{"compound": "Li4SnRuO6 (lithium tin ruthenium oxide)", "space_group": "C2, monoclinic", "method": "DFT-HSE06", "calculated minimum direct energy gap [eV]": 2.07}
{"compound": "Tl2Cu2UTe4 (thallium copper uranium telluride)", "space_group": "C2/m, monoclinic", "method": "DFT-HSE06", "calculated minimum direct energy gap [eV]": 1.13}
{"compound": "KNaNpBr6", "space_group": "P-31c", "method": "DFT-HSE06", "calculated minimum direct energy gap [eV]": 3.08}
{"compound": "Rb5NbO4F2", "space_group": "Amm2", "method": "DFT-HSE06", "calculated minimum direct energy gap [eV]": 5.19, "calculated Eg^SOC [eV]": 5.18}
{"compound": "Gd3PSe3", "space_group": "Pm-3m", "method": "DFT-HSE06", "calculated minimum direct energy gap [eV]": 0.89}
{"compound": "BaEuSiS4", "space_group": "P21/m, monoclinic", "method": "r2SCAN+rVV10", "calculated minimum direct energy gap [eV]": 0.49}
{"compound": "Na3CoCr3O8 (sodium cobalt chromium oxide)", "space_group": "R-3m, rhombohedral", "method": "r2SCAN+U", "calculated minimum direct energy gap [eV]": 0.85}
{"compound": "AgCuInGaTe4", "space_group": "I-4, tetragonal", "method": "DFT-HSE06", "calculated minimum direct energy gap [eV]": 1.11, "calculated Eg^SOC [eV]": 0.87}